First-principles data

With PBEsol, we obtain for NiAs-type ScTe in P63/mmc a volume of the conventional unit cell (4 atoms) of 98.15 Å³ and a volume per atom of 24.54 Å³.
Calculations on ZrTi2PdSi4 in Pm with PBEsol yield a unit cell volume (8 atoms) of 121.9 Å³ and a volume per atom of 15.24 Å³.
With PET-OMat-S (machine-learned potential), we obtain for BaCaZn in P4/nmm a unit cell volume (6 atoms) of 219.0 Å³ and a volume per atom of 36.49 Å³.
With HSE06, we obtain for beta-Y2NCl3 in C2/m a cell volume of 583.6 Å³ and a number of atoms in the cell of 24.
Calculations on CsVF4 in P-62m with PBEsol yield a volume of the unit cell of 311.0 Å³ and a number of formula units Z of 3.
Calculations on WMoS4 in P-6m2 with rev-vdW-DF2 yield a unit cell volume of 107.5 Å³, a number of formula units Z of 1 and a volume per atom of 17.91 Å³.
Calculations on V2Ni3 in I4/mmm with PET-OMat-S (machine-learned potential) yield a unit cell volume (Z = 2) of 116.1 Å³.
Calculations on K2PdH2 in Immm with PBE yield a cell volume V of 189.3 Å³, a number of atoms in the cell of 10 and a volume per atom of 18.93 Å³.